First-principles data

Within HSE06 hybrid DFT, MgZrN$_2$ (I4$_1$/amd, No. 141) is found to have a lattice thermal conductivity along a at 300 K by the Boltzmann equation in HSE06 of 13.53 W/(m K), a lattice thermal conductivity along b at 300 K by the Boltzmann equation in HSE06 of 13.53 W/(m K), a lattice thermal conductivity along c at 300 K by the Boltzmann equation in HSE06 of 11.04 W/(m K), a free path beyond which half of the heat is carried at 300 K by the Boltzmann equation in HSE06 of 104.9 nm, a mean lattice thermal conductivity with one isotope of each element at 300 K by the Boltzmann equation in HSE06 of 12.98 W/(m K) and a share of the heat-carrying phonons' scattering that is by four-phonon collisions at 300 K by the Boltzmann equation in HSE06 of 10.2 %.
Bi$_2$TiO$_5$ (Cmc2$_1$, No. 36) was studied in HSE06 hybrid DFT, where its lattice thermal conductivity along a at 300 K by the Boltzmann equation in HSE06 equals 1.16 W/(m K), its lattice thermal conductivity along b at 300 K by the Boltzmann equation in HSE06 equals 1.36 W/(m K), its lattice thermal conductivity along c at 300 K by the Boltzmann equation in HSE06 equals 1.89 W/(m K), its free path beyond which half of the heat is carried at 300 K by the Boltzmann equation in HSE06 equals 4.5 nm, its mean lattice thermal conductivity with one isotope of each element at 300 K by the Boltzmann equation in HSE06 equals 1.47 W/(m K) and its share of the heat-carrying phonons' scattering that is by four-phonon collisions at 300 K by the Boltzmann equation in HSE06 equals 22.0 %.
Al2TeSe4 (I4/m) was studied in HSE06 hybrid DFT, where its lattice thermal conductivity along a at 300 K by the Boltzmann equation in HSE06 equals 3.00 W/(m K), its lattice thermal conductivity along b at 300 K by the Boltzmann equation in HSE06 equals 3.00 W/(m K), its lattice thermal conductivity along c at 300 K by the Boltzmann equation in HSE06 equals 5.14 W/(m K), its free path beyond which half of the heat is carried at 300 K by the Boltzmann equation in HSE06 equals 44.3 nm, its mean lattice thermal conductivity with one isotope of each element at 300 K by the Boltzmann equation in HSE06 equals 3.77 W/(m K) and its share of the heat-carrying phonons' scattering that is by four-phonon collisions at 300 K by the Boltzmann equation in HSE06 equals 8.2 %.
LaGeBO$_5$ (LBGO) (P3$_1$, No. 144) was studied in HSE06 hybrid DFT, where its lattice thermal conductivity along a at 300 K by the Boltzmann equation in HSE06 equals 2.52 W/(m K), its lattice thermal conductivity along b at 300 K by the Boltzmann equation in HSE06 equals 2.52 W/(m K), its lattice thermal conductivity along c at 300 K by the Boltzmann equation in HSE06 equals 4.86 W/(m K), its free path beyond which half of the heat is carried at 300 K by the Boltzmann equation in HSE06 equals 24.4 nm, its mean lattice thermal conductivity with one isotope of each element at 300 K by the Boltzmann equation in HSE06 equals 3.35 W/(m K) and its share of the heat-carrying phonons' scattering that is by four-phonon collisions at 300 K by the Boltzmann equation in HSE06 equals 8.5 %.